DyZn2 in No. 74 by DFT (r2SCAN) → superconducting gap Δ neglecting 4f magnetic moments 0.11 meV, London magnetic penetration depth with 4f moments neglected 56 nm, ξ (no 4f moments) 630 nm, phonon-enhanced Sommerfeld coefficient 5.6 mJ/(K² mol of formula units), spin-summed density of states at the Fermi energy 0.53 per eV per atom, ħω_p 4.3 eV